First-principles data

Formula; Space group; Method; Unit cell volume (Z = 2) [Å³]
Al₁₆Cu₁₇Si₄O₄₂; Cm, no. 8; r2SCAN+U+rVV10; 1608